At the r2SCAN level, Y2WRu5B2 [No. 127] shows an Y 4d projected DOS at the Fermi level (states/eV per Y atom) of 0.30, a W 5d projected DOS at the Fermi level (states/eV per W atom) of 0.44, a Ru 4d projected DOS at the Fermi level (states/eV per Ru atom) of 0.59 and a B 2p projected DOS at the Fermi level (states/eV per B atom) of 0.24.
At the r2SCAN+rVV10 level, K3Ag2 [No. 15] shows a magnetization M of 0.0 Bohr magnetons per atom.